Task: estimate the GGA-PBEsol result for Al4ScCa [Pmma, No. 51].
Answer: unit cell volume 230.8 Å³, number of atoms in the cell 12 and volume per atom 19.24 Å³